r²SCAN gives YZn₂In₂ intermetallic (I4/mmm) a permittivity at 633 nm (ε1) of 4.0 and a permittivity at 633 nm (ε2) of 29.
r²SCAN gives yttrium iridium germanide (Y₄Ir₇Ge₆) (Im-3m) a calculated band gap of 0.0 eV.
HSE12 predicts that the (001) face of magnesium silver fluoride (MgAgF₄) (P2₁/c) (8.1 Å thick film) has a calculated band gap of 0.0 eV.
r²SCAN+D4 gives MnPd intermetallic (Pm-3m) a spin moment of Mn of 4.10 μB. Measurements on MnPd (P4/mmm) find an ordered moment of 4.4 μB (for Mn, neutron diffraction).
r²SCAN gives strontium iridium palladium antimonide (Sr₂IrPd₃Sb₄) (P-4m2) a permittivity at 633 nm (ε1) of -4.5 and a permittivity at 633 nm (ε2) of 8.6.
r²SCAN+rVV10 gives UHBr₂ (R3m) an energy above hull of 0.0 meV/atom, a cohesive energy of 4.19 eV/atom, a density of 6.89 g/cm³ and a formation energy with spin-orbit coupling of -1.335 eV/atom.
HSE06+SOC predicts that the SiGe (Ge content 18.75%)/Si interface grown on Si₀.₇₅Ge₀.₂₅(001) has an electron barrier from the first layer into the second of -0.144 eV, a hole barrier from the first layer into the second of 0.098 eV, a calculated first layer's gap of 1.007 eV and a calculated second layer's gap of 0.961 eV.
r²SCAN+rVV10 gives KGeBr3 (P21/m) an electron mass (at 2° from a) of 0.21 m_e, an electron mass (along b) of 1.3 m_e and an electron mass (at 2° from the normal to the ab plane) of 4.1 m_e.
r²SCAN+rVV10 predicts that Sn5(BF4)F9 (P21/c) has a hole mass (at 5° from the normal to the bc plane) of 10 m_e, a hole mass (at 5° from c) of 25 m_e and a hole mass (along b) of 37 m_e.
diffusion Monte Carlo on cohesion (with LDA's fixed nodes, against r²SCAN) predicts that norbergite (Mg₃SiO₄F₂) has a correction by diffusion Monte Carlo to the cohesive energy of 0.00 eV per atom.
r²SCAN gives the (100) face of TiRh₄Ga₃ intermetallic (P4/mmm) (TiRh₂Ga-terminated, with Rh₂Ga₂ beneath) a work function of 4.7 eV.
r²SCAN+rVV10 gives (H3O)2SiF6·2H2O (P21/c) a gap slope with pressure of 69.0 meV/GPa, a calculated gap slope with log volume of -1.17 eV, a calculated least direct gap slope with log volume of -1.14 eV and a hydrostatic bulk modulus of 16.9 GPa.
r²SCAN predicts that La₃NiPd intermetallic (P2₁/m) has an interband ε2 (0.5 eV) of 92, an interband ε2 (0.75 eV) of 59, an interband ε2 (1 eV) of 44, an interband ε2 (1.25 eV) of 36, an interband ε2 (1.5 eV) of 28 and an interband ε2 (2 eV) of 18.
r²SCAN+U shifted to the HSE06 gap gives barium aluminum molybdenum oxide (Ba₂AlMoO₆) (C2/m) a refractive index at long wavelengths of 2.20, an electronic permittivity of 4.83, a refractive index at 589 nm of 2.28, a birefringence at long wavelengths of 0.086, a birefringence at 589 nm of 0.179 and an onset of direct absorption at 1 per μm of 1.78 eV.
r²SCAN gives the (10-10) face of lanthanum cobalt silicide (LaCo₆Si₄) (P-6m2) (La-terminated, with Co beneath) a work function of 2.4 eV.
r²SCAN+SOC predicts that NbNi₄Ru intermetallic (F-43m) has a spin magnetisation of 0.33 T.
r²SCAN predicts that GaAlB2N4 (Pm) (+1.5% biaxial strain in the (010) plane) has a volume of 8 Å³ per atom.
PBEsol, with independent particles predicts that cobalt aluminum germanide (Co₅Al₄Ge) (P4/mmm) (gap: HSE06) has a thickness for an optical density of 3 at 193 nm of 40 nm, a film's refractive index n at 193 nm of 2.41 and a film's extinction coefficient k at 193 nm of 2.56.
r²SCAN+rVV10 gives AgAlTeS (Cc) a density of 4.85 g/cm³, an energy above competing phases of 60 meV/atom and a cohesive energy of 3.73 eV/atom.
HSE06+SOC predicts that Ba₂GeTe₂Se₂ (P2₁/m) has a undoped Seebeck coefficient with scattering by density of states (900 K) of 284 μV/K.
r²SCAN+U+rVV10 gives ordered TiI₂.₅Br₀.₅ (Amm2) a field gradient Vzz (Ti) of -7.41 ×10²¹ V/m², a field gradient's asymmetry (Ti) of 0.86, a quadrupole coupling size (Ti) of 44.3 MHz, a highest NQR line (Ti) of 8.73 MHz, a field gradient Vzz (Br) of -16.8 ×10²¹ V/m² and a field gradient's asymmetry (Br) of 0.29.
r²SCAN+rVV10 gives Tl₂TeOF₄ (Cmcm) a mean electron mass of 0.57 electron masses.
r²SCAN gives Ni₂Cu₅Ga intermetallic (Pbam) a mean Bader charge (Ni) of -0.13 e, a mean Bader charge (Cu) of -0.02 e and a mean Bader charge (Ga) of 0.34 e.
r²SCAN gives the inner-shell 1s electrons of O atoms in orthorhombic GdAlO₃ (reference: IrO2, in space group 136) a binding energy from the valence band top of 527.96 eV, a binding energy shift of -2.04 eV, an initial state part of the shift of -3.97 eV and a screening part of the shift of 1.93 eV.